{"formula": "CsBeF₃", "sg": "Pnma, #62", "xc": "r2SCAN", "ion-clamped dielectric constant": 1.97, "ε0 − ε∞": 3.10, "refractive index (RI)": 1.40, "optical birefringence": 0.002, "electronic zero-frequency reflectivity R(0)": 0.028, "electronic polarizability volume [Å³ per formula unit]": 5.33}
{"formula": "Ba₄BiSbO", "sg": "I4mm, #107", "xc": "HSE06", "ion-clamped dielectric constant": 8.07, "refractive index (RI)": 2.84, "optical birefringence": 0.087, "electronic zero-frequency reflectivity R(0)": 0.230, "electronic polarizability volume [Å³ per formula unit]": 43.0}